Simulation summary

Fe2BiSbO8 (Immm) was studied in r2SCAN+rVV10 (remark: not the ground state), where its calculated band gap equals 0.00 eV. Within r2SCAN shifted to the HSE06 gap, ordered Mg₀.₇₅Hg₀.₂₅O (Cmmm, #65) is found to have a refractive index at 589 nm (along a) of 2.10, a refractive index at 589 nm (along b) of 2.05 and a refractive index at 589 nm (along c) of 2.00. Within r2SCAN+rVV10, Sr₈Sb₅At (I4̄, #82) is found to have an energy above hull of 0.0 meV/atom, a density of 5.02 g/cm³ and a formation energy with spin-orbit coupling of -1.335 eV/atom. chalcopyrite AgInTe₂ was studied in r2SCAN + spin-orbit coupling (remark: The undoped crystal's own electrons and holes change the coefficient by 10 μV/K or more up to 10¹⁸ per cm³ at 600 K and up to 10¹⁹ at 900 K, and the second set's often at heavier doping and lower temperature too. Those values, of which some even have their sign reversed, hang on the gap, and on giving electrons and holes the same relaxation time. r2SCAN usually makes a gap too narrow. HSE06 gives these bands a gap of 0.79 eV), where its undoped Seebeck coefficient (300 K) equals -518 μV/K, its undoped Seebeck coefficient (600 K) equals -258 μV/K and its undoped Seebeck coefficient (900 K) equals -169 μV/K. Cd2Si2PAs3 (Cm) (P1 order with 50% unlike pairs) was studied in r2SCAN meta-GGA, where its density of states within about 0.4 eV of the Fermi level equals 0.101 states/eV per atom and its energy relative to the C2 order equals 97.96 meV/atom. Within r2SCAN meta-GGA, UTiNb₂O₁₀ (Fddd, #70) (T = 300 K) is found to have a lattice thermal conductivity within one 100 nm grain (a) of 2.8 W/(m K), a lattice thermal conductivity within one 100 nm grain (b) of 2.6 W/(m K) and a lattice thermal conductivity within one 100 nm grain (c) of 1.9 W/(m K). Within r2SCAN meta-GGA, AlSiO₃ (P3̄1m, #162) (T = 600 K) is found to have a lattice thermal conductivity within one 100 nm grain (a) of 19 W/(m K), a lattice thermal conductivity within one 100 nm grain (b) of 19 W/(m K) and a lattice thermal conductivity within one 100 nm grain (c) of 7.7 W/(m K). Y3Mg7 (C2/m) was studied in r2SCAN meta-GGA (remark: metallic, and in good metals electrons carry most of the heat), where its bulk over shear modulus equals 1.85, its longitudinal sound speed equals 5.02 km/s, its transverse sound speed equals 2.82 km/s, its mean sound speed equals 3.13 km/s, its Debye temperature equals 317 K and its minimum lattice thermal conductivity equals 0.68 W/(m K). Within r2SCAN+rVV10, CaInSb (Cmcm, #63) is found to have an elastic constant (C11) of 84.3 GPa, an elastic constant (C12) of 20.6 GPa, an elastic constant (C13) of 18.6 GPa, an elastic constant (C22) of 81.9 GPa, an elastic constant (C23) of 28.6 GPa and an elastic constant (C33) of 94.3 GPa. Mg₆InBi (P4/mmm, #123) was studied in r2SCAN meta-GGA, where its permittivity at 633 nm (ε1) equals -18 and its permittivity at 633 nm (ε2) equals 33. Hᵢ in NbO(AsO₄) (P4/n, #85) (in the growth environment that most promotes this defect) was studied in r2SCAN with HSE06 band edges, where its formation energy with Fermi level at valence band top (charge +1) equals -2.55 eV and its formation energy with Fermi level at valence band top (charge -1) equals 5.03 eV. MgRhIrSn (F4̄3m, #216) was studied in r2SCAN meta-GGA, where its permittivity at 633 nm (ε1) equals 0.95 and its permittivity at 633 nm (ε2) equals 16. Mg₂OSe (Pmmn, #59) (T = 600 K) was studied in r2SCAN meta-GGA, where its median free path (heat carriers) equals 5.9 nm, its median speed (heat carriers) equals 3.3 km/s and its median lifetime (heat carriers) equals 2.2 ps. C₁₂H₁₄Cu₃I₃N₄S (P1̄, #2) was studied in r2SCAN+rVV10, where its elastic constant (C44) equals 9.6 GPa, its elastic constant (C55) equals 8.3 GPa, its elastic constant (C66) equals 8.7 GPa, its elastic constant (C14) equals 1.6 GPa, its elastic constant (C15) equals -2.6 GPa and its elastic constant (C16) equals 0.4 GPa. K5AgBr6 (C2/m) was studied in r2SCAN+rVV10, where its electron density of states mass equals 0.41 m_e, its effective density of conduction states at 300 K equals 6.5e+18 per cm³, its distance to the next conduction band equals 2.30 eV, its hole mass equals 12 m_e, its hole density of states mass equals 12 m_e and its effective density of valence states at 300 K equals 1e+21 per cm³. Within r2SCAN+rVV10, AlPS4 (C2/m) is found to have a hole density of states mass of 2.6 m_e, an effective density of valence states at 300 K of 1e+20 per cm³ and a distance to the next valence band of 0.18 eV.